Crystal; Space group; experimental value; Functional; Remark; Result
MgTe containing 25% CdTe, grown at 900 °C at an anion share of 0.8 and doped with copper (10^17.5 cm⁻³) and indium (10^16.3 cm⁻³); -; -; VASP (PBEsol); -; "solid solubility as log10(atoms/cm³) 19.42; dopant supersaturation -0.631 eV"
In2ZrBr6; Fm-3m; -; an independent-particle absorption spectrum (r²SCAN, shifted to HSE06's gap); by direct transitions alone, 0.33 eV above the indirect gap; threshold energy hν for an absorption coefficient of 1 per micron 3.79 eV
In3ICl2; Cmcm; -; r²SCAN+rVV10; -; E_form -0.79 eV atom⁻¹
RhTe2; Fm-3m; -; r2SCAN; -; "hyperbolic bandwidth 0.00 eV; CIE 1976 a,b chroma 3; L* value 76; redness (a*) 2; b* color value (+ yellow, − blue) -2; lowest plasma energy ħω_p over all polarisations 5.05 eV"
TaNS; P63mc; -; r²SCAN+rVV10; -; "ρ_calc 7.59 g/cm3; cohesive energy Ec 6.54 eV atom⁻¹"
silicon phosphide; P63/mmc; SiP (Cmc21): density 2.4 g/cm³ (powder); r²SCAN+rVV10; -; "ρ_calc 2.38 g/cm3; cohesive energy Ec 4.35 eV atom⁻¹"
La2HgThO6; P63/mmc; -; r2SCAN; -; "ρ_calc 7.64 g/cm3; decomposition energy (negative if stable) 1 meV per atom; cohesive energy Ec 6.36 eV atom⁻¹"
lead dioxide; P-3m1; -; r²SCAN+rVV10; -; calculated Eg (direct) 0.61 eV
magnesium germanium arsenide; P3m1; -; AM05; -; calculated band gap Eg 0.00 eV
ZrSi2O6; C2; -; PBE; -; electron effective mass 0.64 m_0
TiAlN; I-4m2; -; r²SCAN+SOC; doubtful: it includes the strain energy of another functional's geometry; E_form -0.86 eV atom⁻¹
KPdF3; Pm-3m; -; r²SCAN linear response, Monte Carlo; -; T_N (linear response) 818 K